According to HSE06 hybrid DFT, a neutral O vacancy in ZnO (wurtzite, net charge 0) (remark: this method missed its lab check) has an E_f (μ = 1/2 E(O2), free molecule) of 3.93 eV.

At the r2SCAN with HSE06 band edges level, interstitial O in orthorhombic CaY2O4 in Cmcm shows an unpaired electron count at charge +1 of 1, an unpaired electron count at charge 0 of 0.00 and an unpaired electron count at charge -2 of 0.00.

At the r2SCAN meta-GGA level, orthorhombic LaCo2BC in Cmcm shows a magnetic moment of 0.00 μB/atom.

According to HSE06, of the electrons alone, at long wavelengths, scheelite-type CaMoO4 in I4_1/a has a Δn of 0.001 and an index of refraction (n) of 1.873. Experimentally, CaMoO4 (I41/a) has a size of the birefringence of 0.011 (powellite, at 589 nm) and a refractive index of 1.974 (powellite, tetragonal, at 589 nm).

According to r2SCAN meta-GGA, cubic FrHgF3 in Pm-3m has a zz component of the Fr electric-field-gradient tensor in its principal axis system of 0.00 ×10²¹ V/m², a zz component of the Hg electric-field-gradient tensor in its principal axis system of 0.00 ×10²¹ V/m², a zz component of the F electric-field-gradient tensor in its principal axis system of 12.3 ×10²¹ V/m² and an electric field gradient asymmetry η at the fluorine nucleus of 0.00.

According to r2SCAN meta-GGA, monoclinic Cs2Na3LiSbAs in Pm has an average volume per atom of 34.9 A^3/atom.

At the r2SCAN meta-GGA level, tetragonal PaIrPd2 in P4/mmm shows a solar absorptance αs (opaque) of 48 %, a visible light transmittance of a 10 nm film of 17 %, a hyperbolic window width of 0.00 eV and an average interband ε₂ between 800 and 2500 nm of 21.

At the r2SCAN + spin-orbit coupling level, triclinic C8H16N2O8S2 in P-1 shows a VB spin splitting of 0.00 meV, a k-linear spin-splitting coefficient of the valence band of 0.00 eV Å, a spin-orbit-induced spin splitting in the conduction band of 0.00 meV and a CB spin-splitting coefficient α of 0.00 eV Å.